DFT results

| compound | space group | method | remark | result |
|---|---|---|---|---|
| monoclinic Pb4Sn2Te5Se | C2/m, #12 | DFT-r2SCAN | - | unit cell volume 794.9 Å³; number of formula units Z 2 |
| cubic Ni2AlO4 | P4_332, #212 | DFT-r2SCAN | - | unit-cell volume 529.8 Å³; number of formula units Z 8; volume per atom 9.460 Å³ |
| tetragonal LaLiOSe | P4/nmm, #129 | DFT-PBEsol | - | conventional cell volume (Z = 2) 147.0 Å³ |
| rhombohedral Ge2C3 | R3m, #160 | DFT (LDA) | - | unit cell volume (hexagonal axes) 309.9 Å³; number of formula units Z 6 |
| monoclinic LaBi2Sc3O9 | Cm, #8 | DFT-r2SCAN | - | conventional cell volume (Z = 2) 412.7 Å³ |
| orthorhombic TaNb2MoP4 | Pmm2, #25 | PET-OMat-S (machine-learned potential) | - | cell volume V (8 atoms) 125.7 Å³; volume per atom 15.71 Å³ |
| monoclinic Ti2SnO6 | C2, #5 | DFT-r2SCAN | - | cell volume (Z = 2) 319.1 Å³; volume per atom 17.73 Å³ |
| hexagonal GdCl3 | - | DFT-PBEsol | - | volume of the unit cell 187.6 Å³; number of atoms in the cell 8; volume per atom 23.45 Å³ |
| monoclinic Ba2SiO4 | P2_1/m, #11 | DFT-PBE | - | volume of the conventional unit cell 260.5 Å³; number of formula units Z 2 |
| monoclinic Ca3In2Ge4 | C2/m, #12 | WC | - | cell volume V 432.1 Å³; number of formula units Z 2 |
| A-type Dy2O3 | - | DFT-r2SCAN | - | volume of the conventional unit cell (5 atoms) 67.40 Å³ |
| monoclinic Cs2ZnGe3S8 | P2_1/c, #14 | HSEsol | it relaxed far from the starting structure | cell volume V (56 atoms) 1569 Å³; volume per atom 28.02 Å³ |
| BaSrHfTiO6 | F-43m | DFT-PBE | - | unit cell volume (40 atoms) 541.9 Å³; volume per atom 13.55 Å³ |
| LiSrLaCl6 | P3 | r²SCAN+rVV10 | - | unit-cell volume 210.4 Å³; number of formula units Z 1 |
| Na3LaS3 | I4132 | DFT-r2SCAN | - | unit cell volume 1582 Å³; number of atoms in the cell 56 |
| cubic MgTa3C | Pm-3m, #221 | DFT-r2SCAN | - | conventional cell volume 80.48 Å³; number of formula units Z 1 |